Computed values

According to r2SCAN, orthorhombic ordered Ta0.25Nb0.75C [Cmmm, No. 65] has an elastic constant (C11) of 597 GPa, an elastic constant (C12) of 132 GPa, an elastic constant (C13) of 226 GPa, an elastic constant (C22) of 697 GPa, an elastic constant (C23) of 132 GPa and an elastic constant (C33) of 599 GPa.
At the r2SCAN level, trigonal Ge1 Mg1 O6 W1 [P-31c, No. 163] shows an elastic constant (C11) of 318 GPa, an elastic constant (C12) of 144 GPa, an elastic constant (C13) of 64.4 GPa, an elastic constant (C33) of 174 GPa, an elastic constant (C44) of 55.5 GPa and an elastic constant (C15) of -1.0 GPa.
According to r2SCAN, orthorhombic Bi2 La2 O12 Ti3 [Fmm2, No. 42] has an elastic constant (C44) of 74.2 GPa, an elastic constant (C55) of 80.7 GPa and an elastic constant (C66) of 47.9 GPa.
At the r2SCAN level, NiCu4Al5 [C2/m] shows an elastic constant (C11) of 239 GPa, an elastic constant (C12) of 70.7 GPa, an elastic constant (C13) of 77.5 GPa, an elastic constant (C22) of 261 GPa, an elastic constant (C23) of 86.3 GPa and an elastic constant (C33) of 242 GPa.
At the r2SCAN level, Sc3P2Te [P-3m1] shows an elastic constant (C11) of 171 GPa, an elastic constant (C12) of 44.9 GPa, an elastic constant (C13) of 54.7 GPa, an elastic constant (C33) of 157 GPa, an elastic constant (C44) of 71.0 GPa and an elastic constant (C14) of 15.0 GPa.
According to r2SCAN, cubic Ca8 N4 Se1 [F-43m, No. 216] has an elastic constant (C11) of 59.6 GPa, an elastic constant (C12) of 49.5 GPa and an elastic constant (C44) of 23.1 GPa.
According to r2SCAN, tetragonal Mn1 Pt1 Zn2 [I4/mmm, No. 139] has an elastic constant (C11) of 200 GPa, an elastic constant (C12) of 128 GPa, an elastic constant (C13) of 118 GPa, an elastic constant (C33) of 182 GPa, an elastic constant (C44) of 84.1 GPa and an elastic constant (C66) of 92.6 GPa.
According to r2SCAN, tetragonal Mo1 Ru1 V14 [P4/mmm, No. 123] has an elastic constant (C11) of 305 GPa, an elastic constant (C12) of 135 GPa, an elastic constant (C13) of 138 GPa and an elastic constant (C33) of 294 GPa.
At the r2SCAN level, triclinic Li1 Na3 O5 Te1 [P-1, No. 2] shows an elastic constant (C24) of 10.2 GPa, an elastic constant (C25) of 0.7 GPa, an elastic constant (C26) of 5.7 GPa, an elastic constant (C34) of -0.8 GPa, an elastic constant (C35) of -32.2 GPa and an elastic constant (C36) of 7.0 GPa.
At the r2SCAN level, monoclinic Fe4 Ni1 Pt3 [C2/m, No. 12] shows an elastic constant (C46) of -12.9 GPa.
At the r2SCAN level, trigonal Ca1 O6 Pt1 Sb1 [P-31c, No. 163] shows an elastic constant (C11) of 243 GPa, an elastic constant (C12) of 130 GPa, an elastic constant (C13) of 70.9 GPa, an elastic constant (C33) of 106 GPa, an elastic constant (C44) of 50.8 GPa and an elastic constant (C15) of 12.2 GPa.
At the r2SCAN level, Pd8Au2Te [C2/m] shows an elastic constant (C46) of -5.8 GPa.
According to r2SCAN, Y3RhAg2 [P-3m1] has an elastic constant (C11) of 124 GPa, an elastic constant (C12) of 73.4 GPa, an elastic constant (C13) of 61.7 GPa, an elastic constant (C33) of 127 GPa, an elastic constant (C44) of 30.9 GPa and an elastic constant (C14) of 0.1 GPa.
According to r2SCAN, rhombohedral Al4 Pd3 Pt1 [R3, No. 146] has an elastic constant (C15) of 1.7 GPa.
At the r2SCAN level, tetragonal La1 Mg3 Rh4 [P4/mmm, No. 123] shows an elastic constant (C11) of 174 GPa, an elastic constant (C12) of 73.7 GPa, an elastic constant (C13) of 85.6 GPa, an elastic constant (C33) of 171 GPa, an elastic constant (C44) of 43.4 GPa and an elastic constant (C66) of 47.2 GPa.
At the r2SCAN+rVV10 level, orthorhombic Ho1 I1 S1 [Pmmn, No. 59] shows an elastic constant (C11) of 68.0 GPa, an elastic constant (C12) of 18.6 GPa, an elastic constant (C13) of 8.9 GPa, an elastic constant (C22) of 101 GPa, an elastic constant (C23) of 13.5 GPa and an elastic constant (C33) of 16.3 GPa.
According to r2SCAN, orthorhombic ordered Ba0.5Ca1.5Ge [Pmc2_1, No. 26] has an elastic constant (C11) of 66.0 GPa, an elastic constant (C12) of 27.4 GPa, an elastic constant (C13) of 16.4 GPa, an elastic constant (C22) of 55.2 GPa, an elastic constant (C23) of 26.2 GPa and an elastic constant (C33) of 50.9 GPa.
At the r2SCAN+rVV10 level, Cs3VS4 [Pnma] shows an elastic constant (C11) of 33.3 GPa, an elastic constant (C12) of 15.5 GPa, an elastic constant (C13) of 12.3 GPa, an elastic constant (C22) of 26.7 GPa, an elastic constant (C23) of 15.2 GPa and an elastic constant (C33) of 34.0 GPa.
According to r2SCAN, IrPt3Ge4 [Pm] has an elastic constant (C11) of 273 GPa, an elastic constant (C12) of 152 GPa, an elastic constant (C13) of 123 GPa, an elastic constant (C22) of 236 GPa, an elastic constant (C23) of 126 GPa and an elastic constant (C33) of 249 GPa.
At the r2SCAN+rVV10 level, tetragonal Ba1 P1 V1 [P4/nmm, No. 129] shows an elastic constant (C11) of 72.7 GPa, an elastic constant (C12) of 33.2 GPa, an elastic constant (C13) of 13.5 GPa, an elastic constant (C33) of 50.0 GPa, an elastic constant (C44) of 3.7 GPa and an elastic constant (C66) of 45.7 GPa.
At the r2SCAN level, cubic Ca3 Ge3 O12 Rh2 [Ia-3d, No. 230] shows an elastic constant (C11) of 253 GPa, an elastic constant (C12) of 92.5 GPa and an elastic constant (C44) of 59.5 GPa.
According to r2SCAN+rVV10, orthorhombic Ag1 Ca1 Te3 Y1 [Pnma, No. 62] has an elastic constant (C44) of 22.8 GPa, an elastic constant (C55) of 9.6 GPa and an elastic constant (C66) of 25.9 GPa.
According to r2SCAN+rVV10, Hg2ZnSe3 [Cc] has an elastic constant (C46) of -7.2 GPa.
According to r2SCAN, Ba2Cu5Si4 [C2/m] (remark: elastically unstable) has an elastic constant (C46) of 1.7 GPa.
According to r2SCAN, monoclinic Ca1 Nb4 O8 [Cm, No. 8] has an elastic constant (C46) of -14.6 GPa.
According to r2SCAN, monoclinic magnesium gallate [Cm, No. 8] has an elastic constant (C11) of 329 GPa, an elastic constant (C12) of 127 GPa, an elastic constant (C13) of 108 GPa, an elastic constant (C22) of 346 GPa, an elastic constant (C23) of 109 GPa and an elastic constant (C33) of 358 GPa.
According to r2SCAN+rVV10, monoclinic Au2 Ca1 F12 [C2, No. 5] has an elastic constant (C11) of 26.8 GPa, an elastic constant (C12) of 14.5 GPa, an elastic constant (C13) of 16.0 GPa, an elastic constant (C22) of 28.4 GPa, an elastic constant (C23) of 13.6 GPa and an elastic constant (C33) of 39.6 GPa.
According to r2SCAN+rVV10, triclinic C7H3Cl2NO4 [P-1, No. 2] has an elastic constant (C24) of 7.9 GPa, an elastic constant (C25) of 0.0 GPa, an elastic constant (C26) of 5.0 GPa, an elastic constant (C34) of 6.9 GPa, an elastic constant (C35) of -9.9 GPa and an elastic constant (C36) of -5.8 GPa.
At the r2SCAN+rVV10 level, monoclinic La4 P1 S1 Te2 [P2/m, No. 10] shows an elastic constant (C11) of 117 GPa, an elastic constant (C12) of 35.3 GPa, an elastic constant (C13) of 53.4 GPa, an elastic constant (C22) of 118 GPa, an elastic constant (C23) of 53.9 GPa and an elastic constant (C33) of 105 GPa.
According to r2SCAN, YNiPb [Pnma] has an elastic constant (C11) of 144 GPa, an elastic constant (C12) of 43.1 GPa, an elastic constant (C13) of 54.5 GPa, an elastic constant (C22) of 147 GPa, an elastic constant (C23) of 100 GPa and an elastic constant (C33) of 144 GPa.
According to r2SCAN, triclinic O18 Ru7 Sr2 [P-1, No. 2] has an elastic constant (C24) of -24.1 GPa, an elastic constant (C25) of 0.0 GPa, an elastic constant (C26) of -21.5 GPa, an elastic constant (C34) of -7.4 GPa, an elastic constant (C35) of -22.2 GPa and an elastic constant (C36) of 7.2 GPa.
At the r2SCAN level, triclinic Bi3 Ir1 O7 [P-1, No. 2] shows an elastic constant (C45) of -16.1 GPa, an elastic constant (C46) of -4.9 GPa and an elastic constant (C56) of 4.2 GPa.